Simulation summary

* CuBe2AlSe4 (I-4), temperature: 300: Boltzmann equation in PET-MAD, on a structure that the potential relaxed and DFT didn't average κL at 300 K (MLIP, BTE) 12.52 W/(m·K), phonon thermal conductivity in the direction of highest conductivity at 300 K from Boltzmann transport calculations with an ML potential 12.96 W/(m·K), Boltzmann-transport lattice thermal conductivity κl along the poorest-conducting direction at 300 K from a machine-learned force field 11.63 W/(m·K), ratio of largest to smallest principal lattice thermal conductivity at 300 K from the phonon Boltzmann equation with a machine-learnt potential 1.11, direction-averaged LTC in the isotopically pure limit at 300 K (MLP-based phonon BTE) 12.90 W/(m·K), avg. phonon linewidth/frequency (300 K, BTE, ML potential) 0.89 %
* GeTe (R3m), temperature: 300: Boltzmann equation in PET-MAD, on a structure that the potential relaxed and DFT didn't average κL at 300 K (MLIP, BTE) 4.41 W/(m·K), phonon thermal conductivity in the direction of highest conductivity at 300 K from Boltzmann transport calculations with an ML potential 5.22 W/(m·K), Boltzmann-transport lattice thermal conductivity κl along the poorest-conducting direction at 300 K from a machine-learned force field 2.80 W/(m·K), ratio of largest to smallest principal lattice thermal conductivity at 300 K from the phonon Boltzmann equation with a machine-learnt potential 1.86, direction-averaged LTC in the isotopically pure limit at 300 K (MLP-based phonon BTE) 4.57 W/(m·K), avg. phonon linewidth/frequency (300 K, BTE, ML potential) 1.33 % [experiment: GeTe (rhombohedral, R3m): thermal conductivity 8 W/(m K) (300 K, total, p-type with high carrier concentration)]
* Os2TiSn (Fm-3m), temperature: 300: Boltzmann equation in PET-MAD, on a structure that the potential relaxed and DFT didn't average κL at 300 K (MLIP, BTE) 25.90 W/(m·K), phonon thermal conductivity in the direction of highest conductivity at 300 K from Boltzmann transport calculations with an ML potential 25.90 W/(m·K), Boltzmann-transport lattice thermal conductivity κl along the poorest-conducting direction at 300 K from a machine-learned force field 25.90 W/(m·K), ratio of largest to smallest principal lattice thermal conductivity at 300 K from the phonon Boltzmann equation with a machine-learnt potential 1.00, direction-averaged LTC in the isotopically pure limit at 300 K (MLP-based phonon BTE) 28.31 W/(m·K), avg. phonon linewidth/frequency (300 K, BTE, ML potential) 0.28 %
* Li2BeSi5 (P212121), temperature: 300: Boltzmann equation in PET-MAD, on a structure that the potential relaxed and DFT didn't average κL at 300 K (MLIP, BTE) 1.38 W/(m·K), phonon thermal conductivity in the direction of highest conductivity at 300 K from Boltzmann transport calculations with an ML potential 1.50 W/(m·K), Boltzmann-transport lattice thermal conductivity κl along the poorest-conducting direction at 300 K from a machine-learned force field 1.17 W/(m·K), ratio of largest to smallest principal lattice thermal conductivity at 300 K from the phonon Boltzmann equation with a machine-learnt potential 1.28, direction-averaged LTC in the isotopically pure limit at 300 K (MLP-based phonon BTE) 1.39 W/(m·K), avg. phonon linewidth/frequency (300 K, BTE, ML potential) 4.16 %
* Y2O2(O2) (C2/m), temperature: 300: Boltzmann equation in PET-MAD, on a structure that the potential relaxed and DFT didn't average κL at 300 K (MLIP, BTE) 17.06 W/(m·K), phonon thermal conductivity in the direction of highest conductivity at 300 K from Boltzmann transport calculations with an ML potential 18.71 W/(m·K), Boltzmann-transport lattice thermal conductivity κl along the poorest-conducting direction at 300 K from a machine-learned force field 14.43 W/(m·K), ratio of largest to smallest principal lattice thermal conductivity at 300 K from the phonon Boltzmann equation with a machine-learnt potential 1.30, direction-averaged LTC in the isotopically pure limit at 300 K (MLP-based phonon BTE) 17.07 W/(m·K), avg. phonon linewidth/frequency (300 K, BTE, ML potential) 1.17 %
* hafnium(IV) nitride (Pnma), temperature: 300: Boltzmann equation in PET-MAD, on a structure that the potential relaxed and DFT didn't average κL at 300 K (MLIP, BTE) 5.19 W/(m·K), phonon thermal conductivity in the direction of highest conductivity at 300 K from Boltzmann transport calculations with an ML potential 8.57 W/(m·K), Boltzmann-transport lattice thermal conductivity κl along the poorest-conducting direction at 300 K from a machine-learned force field 3.41 W/(m·K), ratio of largest to smallest principal lattice thermal conductivity at 300 K from the phonon Boltzmann equation with a machine-learnt potential 2.51, direction-averaged LTC in the isotopically pure limit at 300 K (MLP-based phonon BTE) 5.20 W/(m·K), avg. phonon linewidth/frequency (300 K, BTE, ML potential) 2.86 %
* LiPN2 (I-42d), temperature: 300: Boltzmann equation in PET-MAD, on a structure that the potential relaxed and DFT didn't average κL at 300 K (MLIP, BTE) 39.86 W/(m·K), phonon thermal conductivity in the direction of highest conductivity at 300 K from Boltzmann transport calculations with an ML potential 42.37 W/(m·K), Boltzmann-transport lattice thermal conductivity κl along the poorest-conducting direction at 300 K from a machine-learned force field 38.61 W/(m·K), ratio of largest to smallest principal lattice thermal conductivity at 300 K from the phonon Boltzmann equation with a machine-learnt potential 1.10, direction-averaged LTC in the isotopically pure limit at 300 K (MLP-based phonon BTE) 41.72 W/(m·K), avg. phonon linewidth/frequency (300 K, BTE, ML potential) 0.54 %
* lithium barium hydride (Pm-3m), temperature: 300: Boltzmann equation in PET-MAD, on a structure that the potential relaxed and DFT didn't average κL at 300 K (MLIP, BTE) 6.81 W/(m·K), phonon thermal conductivity in the direction of highest conductivity at 300 K from Boltzmann transport calculations with an ML potential 6.81 W/(m·K), Boltzmann-transport lattice thermal conductivity κl along the poorest-conducting direction at 300 K from a machine-learned force field 6.81 W/(m·K), ratio of largest to smallest principal lattice thermal conductivity at 300 K from the phonon Boltzmann equation with a machine-learnt potential 1.00, direction-averaged LTC in the isotopically pure limit at 300 K (MLP-based phonon BTE) 6.97 W/(m·K), avg. phonon linewidth/frequency (300 K, BTE, ML potential) 4.30 %